Ga2 Se2 Te1 (I4<sub>1</sub>md) was studied in r2SCAN+rVV10, where its energy to release solid Se equals 0.80 eV per Se atom.